Calculated properties

rhombohedral SnGe2C in No. 160, at 2 GPa by HSEsol -> average volume per atom 18.5 Å^3/atom
triclinic Cu4Bi2O in No. 1 by r2SCAN+rVV10 -> ΔEf -0.27 eV/atom
monoclinic CoPtNi4Al8 in No. 10 by DFT (LDA) -> mean density of states in a window of roughly ±0.4 eV centred on EF 0.295 states/eV per atom
Pm-3m NiAl(110) on a P21/m In6S7(100) substrate by r2SCAN+rVV10 -> shortest nearest-neighbor distance across the interface 2.23 Å, potential step due to the interface dipole 0.18 eV
rhombohedral Sc4Pd2Cu in No. 166 by DFT-r2SCAN -> bare Drude plasma energy 3.48 eV, position of the lowest plasmon resonance 11.76 eV, localised surface plasmon Q factor (−ε1/ε2) for 633 nm light 0.44, solar-weighted absorptance of an optically thick sample 42 %, luminous transmittance T_lum for a 10 nm thin film 48 %, hyperbolic bandwidth 0.00 eV
eta-Fe5Si3, Pt substituting for Fe (15-fold site), 1 in 20 by r2SCAN+rVV10 -> mean density of states in a window of roughly ±0.4 eV centred on EF 0.610 states/eV per atom, DOS spin polarization near EF -56.19 %, M_tot per cell 35.52 μ_B, maximum site-projected spin moment 2.360 μ_B
orthorhombic Ca6RuN5 in No. 63 by r2SCAN shifted to the HSE06 gap -> computed E_onset − Eg 0.00 eV, E_onset (direct absorption, α = 10/μm) 3.27 eV, absorption coefficient at 589 nm from direct transitions 6.2 per μm, photovoltaic efficiency limit of a 0.5 μm film from direct optical transitions 30.1 %
hexagonal Be19SiO2N10 in No. 194 by SCAN -> ΔEf -1.14 eV/atom
potassium dawsonite (KAl(CO3)(OH)2) by DFT-r2SCAN -> electronic contribution to the dielectric constant 2.40, ε_ionic 3.19, real part of the refractive index 1.55, birefringence magnitude 0.131, sub-bandgap reflectance 0.046, electronic polarizability αe 8.03 Å³ per formula unit; vs experiment: refractive index = 1.54 (at 589 nm, middle principal value)
W2CoB2 in Immm, (112) surface, no spin by DFT-r2SCAN -> electron work function 4.97 eV
PbPt2O4 in P-1 by DFT-r2SCAN -> average net Bader charge per Pb atom 1.46 e, average net Bader charge per Pt atom 1.18 e, average net Bader charge per O atom -0.96 e
orthorhombic Ba2InGaO5 in No. 74 by DFT-r2SCAN -> electron Fröhlich parameter αe 1.72, electron polaron binding energy Ep 90 meV, electron polaron effective mass 0.39 mₑ, average ħω_LO 51 meV
W3MnB4 in Pmm2 by DFT-r2SCAN -> intensity reflection coefficient at 450 nm 53 %, intensity reflection coefficient at 550 nm 55 %, intensity reflection coefficient at 633 nm 57 %, intensity reflection coefficient at 650 nm 57 %
CoAuSe4 in P2/m by DFT-r2SCAN -> bulk modulus B 52 GPa
glassy SiBaOxNy (Si:Ba = 69:31, O:N = 81:19) by DFT-r2SCAN (remark: a learned potential made the glass) -> static dielectric constant 8.70
tetragonal Gd2O2BrCl in No. 99 by r2SCAN+rVV10 shifted to the HSE06 gap -> long-wavelength refractive index 1.99, electronic contribution to the dielectric constant 3.98, optical constant n at 589 nm 2.03, Δn (long-wavelength limit) 0.050, birefringence at a wavelength of 589 nm 0.052, Abbe coefficient 47
tetragonal Al2MoO6 in No. 136, Sm substituting for Mo by r2SCAN with HSE06 band edges (remark: further charges may be stable) -> number of unpaired non-4f electrons (q = -2) 1, number of unpaired non-4f electrons (q = -3) 0.00
trigonal KPbBiCl6 in No. 163 by r2SCAN+rVV10 -> computed VBM–CBM gap 3.71 eV
chalcopyrite ZnSnN2 by r2SCAN+rVV10 -> Debye sound velocity 3.53 km s⁻¹, maximum sound velocity over all directions 6.65 km s⁻¹, minimum sound velocity over all directions 2.25 km s⁻¹, polycrystalline acoustic impedance 40.0 MRayl, minimum lattice thermal conductivity at 300 K (Cahill model) 1.06 W/(m K)
Pm-3m ScAl3(100) on a F-43m AlSb(110) substrate, fit 2 by r2SCAN+rVV10 (remark: this method failed a lab check: work of separation) -> ideal work of separation (W_sep) 1.20 J/m²
monoclinic GeCl2 in No. 15 by r2SCAN+rVV10 -> E_above_hull 46 meV per atom, crystal binding energy relative to isolated atoms 3.14 eV/atom, theoretical density 3.02 g/cm3
(001) monoclinic Sr2PdSb2 surface in No. 12, terminated by Sb over Sr by r2SCAN+rVV10 -> electron work function 4.34 eV
cubic ZnBe3Te4 in No. 215 by DD-r2SCANH with spin-orbit coupling -> computed VBM–CBM gap 2.70 eV
tetragonal ScZrAu2 in No. 123 by DFT-r2SCAN -> 3d orbital population per Sc atom (occupied states) 1.9, barycentre of the filled part of the Sc 3d band referenced to the Fermi energy -2.64 eV, 4d orbital population per Zr atom (occupied states) 3.1, barycentre of the filled part of the Zr 4d band referenced to the Fermi energy -2.11 eV, 5d orbital population per Au atom (occupied states) 9.6, barycentre of the filled part of the Au 5d band referenced to the Fermi energy -5.21 eV
rhombohedral SrTiF6 in No. 166, -1.5% biaxial strain in the (0001) plane by DFT-PBEsol -> lowest zone-center optical phonon frequency (negative if imaginary) -48.72 cm⁻¹, direction-averaged optical dielectric constant 2.707, directionally averaged long-wavelength refractive index 1.645, optical anisotropy Δn (ne − no) 0.040
ZrS2 in C2/m by DFT-PBEsol -> computed Eg (direct) 0.995 eV
La3Rh2 in R-3 by DFT-r2SCAN -> shear modulus of elasticity 11 GPa, E-modulus 31 GPa
orthorhombic Mg3Mn4O7 in No. 71 by r2SCAN+U -> C11 279 GPa, C12 112 GPa, C13 79.6 GPa, C22 256 GPa, C23 117 GPa, C33 299 GPa
monoclinic CaTiF5 in No. 14 by r2SCAN+U -> μ_Ti 0.70 μ_B
cubic VCo2Cu in No. 225 by DFT-r2SCAN -> average spin moment per Co atom including induced moments 0.95 μ_B
orthorhombic Pb3CdSe4 in No. 38, at 2 GPa by GW (G₀W₀@HSE06) -> optical transition energy (median) 3.376 eV
tetragonal SnGe2SiS8 in No. 81, on the lattice of SnGe2SiSe8 by LMBJ -> computed Eg (direct) 3.184 eV